First-principles data

Calculations on Ni3 Si1 (I4/mmm, tetragonal) with r2SCAN+rVV10 yield a conventional cell volume (8 atoms) of 82.89 Å³ and a volume per atom of 10.36 Å³.